First-principles data

According to DFT-PBE, Bi3O3ClF2 (Pmn21, #31) has a magnetic moment per formula unit of 0.00 μB. According to DFT-PBE, LiAgSbNi3O8 (R3m, #160) (remark: another spin order may be lower) has a total spin moment of 3.00 μB/formula unit. At the r2SCAN+rVV10 level, KSi2O4Cl (C2/m, #12) shows a total spin moment of 0.00 μB per formula unit. At the DFT-r2SCAN level, BaLuF5 (P4/mmm, #123) shows a total spin moment per formula unit of 0.00 μB. According to r2SCAN+rVV10, Cs3LiPu2Se6 (C2/m, #12) has a total moment μ_tot of 8.00 μB per formula unit. According to DFT-r2SCAN, Ti4Al2O (P-3m1) has a net magnetic moment of 0.00 μB/formula unit. According to DFT-r2SCAN, Ni4GeSi (Pmc21) has a magnetic moment of 0.00 μB/formula unit. According to DFT-r2SCAN, Ra2PbF6 (Fmm2, #42) has a total magnetic moment of 0.00 μB/formula unit. According to DFT-HSE06, TiIrCoAl (F-43m, #216) (remark: other calculations of this phase find no net moment) has a total spin moment per formula unit of 1.0 μB. According to DFT-r2SCAN, La2Co3Si5 (Ibam, #72) (remark: the magnetic order is undecided) has a magnetic moment of 0.00 μB per formula unit. According to DFT-r2SCAN, Y3CCl (C2/m, #12) has a net moment of 0.00 μB/formula unit. According to r2SCAN+rVV10, Co3MnSe4 (I-42m, #121) has a total magnetic moment per formula unit of 2.0 μB. According to DFT-r2SCAN, CuHgF5 (C2/m, #12) (remark: other calculations of this phase find no net moment) has a net magnetic moment of 1.62 μB per formula unit. According to DFT-r2SCAN, Fe8Al3 (C2/m, #12) has a magnetic moment of 19.76 μB per formula unit. According to DFT-r2SCAN, NiRhSn4 (P4/mmm, #123) has a net moment of 0.00 μB/formula unit. According to DFT-r2SCAN, KLa12Sn2VO24 (R3, #146) has a net moment per formula unit of 0.00 μB.